DFT results

We ran r2SCAN with independent particles and HSE06's gap, at 1550 nm on Al3 As2 Cu1 Se2 (P4̄m2, no. 115) (gap: HSE06, wavelength: 1550, thickness: 500) and found that its n at 1550 nm (for ħω < direct Eg) is 2.68 and its double refraction at 1550 nm (if that is longer than the direct-gap wavelength) is 0.040.